Calculated properties

r2SCAN+rVV10 shifted to the HSE06 gap predicts that Rb2PbCd2Se4 (space group C2/m) has a calculated absorption edge offset above E_g of 0.62 eV, a photon energy hν at the 10 per micron onset of direct absorption of 3.19 eV, a direct-transition absorption coefficient α(589 nm) of 0.00 per μm and a η_max of an ideal 0.5 μm thick solar cell (direct transitions only) of 7.1 %. r2SCAN shifted to the HSE06 gap predicts that SrRuO4F (space group C2/m, #12) has a calculated absorption edge offset above E_g of 0.01 eV, a photon energy hν at the 10 per micron onset of direct absorption of 1.75 eV, a direct-transition absorption coefficient α(589 nm) of 0.31 per μm and a η_max of an ideal 0.5 μm thick solar cell (direct transitions only) of 12.0 %. r2SCAN shifted to the HSE06 gap gives Cu2HgGeTeS3 (space group Cm, #8) a calculated absorption edge offset above E_g of 0.03 eV, a photon energy hν at the 10 per micron onset of direct absorption of 1.82 eV, a direct-transition absorption coefficient α(589 nm) of 13 per μm and a η_max of an ideal 0.5 μm thick solar cell (direct transitions only) of 26.7 %. r2SCAN+U shifted to the HSE06 gap predicts that GeV3O9 (space group Cc, #9) has a calculated absorption edge offset above E_g of 0.11 eV, a photon energy hν at the 10 per micron onset of direct absorption of 2.15 eV, a direct-transition absorption coefficient α(589 nm) of 6.5 per μm and a η_max of an ideal 0.5 μm thick solar cell (direct transitions only) of 21.5 %. r2SCAN+rVV10 shifted to the HSE06 gap gives C22H14N4O4 (space group P-1, #2) a calculated absorption edge offset above E_g of 0.01 eV, a photon energy hν at the 10 per micron onset of direct absorption of 2.01 eV and a η_max of an ideal 0.5 μm thick solar cell (direct transitions only) of 23.0 %. r2SCAN shifted to the HSE06 gap gives Ti2ON2 (space group P1, #1) a calculated absorption edge offset above E_g of 0.51 eV, a photon energy hν at the 10 per micron onset of direct absorption of 3.00 eV, a direct-transition absorption coefficient α(589 nm) of 0.061 per μm and a η_max of an ideal 0.5 μm thick solar cell (direct transitions only) of 11.4 %. r2SCAN shifted to the HSE06 gap gives Sr2HgOsO6 (space group R3, #146) a calculated absorption edge offset above E_g of 0.05 eV, a photon energy hν at the 10 per micron onset of direct absorption of 1.47 eV, a direct-transition absorption coefficient α(589 nm) of 29 per μm and a η_max of an ideal 0.5 μm thick solar cell (direct transitions only) of 30.4 %. r2SCAN+rVV10 shifted to the HSE06 gap gives RbTlSe (space group P3m1, #156) a calculated absorption edge offset above E_g of 0.13 eV, a photon energy hν at the 10 per micron onset of direct absorption of 2.71 eV, a direct-transition absorption coefficient α(589 nm) of 0.00 per μm and a η_max of an ideal 0.5 μm thick solar cell (direct transitions only) of 18.4 %. r2SCAN shifted to the HSE06 gap gives La2AgAlS5 (space group Cmc2_1, #36) a calculated absorption edge offset above E_g of 0.10 eV, a photon energy hν at the 10 per micron onset of direct absorption of 3.44 eV, a direct-transition absorption coefficient α(589 nm) of 0.00 per μm and a η_max of an ideal 0.5 μm thick solar cell (direct transitions only) of 15.9 %. r2SCAN+rVV10 shifted to the HSE06 gap predicts that CsSnICl2 (space group P2_1/m, #11) has a calculated absorption edge offset above E_g of 0.14 eV, a photon energy hν at the 10 per micron onset of direct absorption of 3.16 eV, a direct-transition absorption coefficient α(589 nm) of 0.00 per μm and a η_max of an ideal 0.5 μm thick solar cell (direct transitions only) of 3.6 %. r2SCAN+rVV10 shifted to the HSE06 gap predicts that ordered CuIn0.5Al0.5Te2 (space group I-42m, #121) has a calculated absorption edge offset above E_g of 0.05 eV, a photon energy hν at the 10 per micron onset of direct absorption of 2.11 eV, a direct-transition absorption coefficient α(589 nm) of 9.8 per μm and a η_max of an ideal 0.5 μm thick solar cell (direct transitions only) of 30.7 %. r2SCAN+rVV10 shifted to the HSE06 gap predicts that SrLaCuSe3 (space group Pnma, #62) has a calculated absorption edge offset above E_g of 0.56 eV, a photon energy hν at the 10 per micron onset of direct absorption of 2.99 eV, a direct-transition absorption coefficient α(589 nm) of 1.7 per μm and a η_max of an ideal 0.5 μm thick solar cell (direct transitions only) of 18.7 %.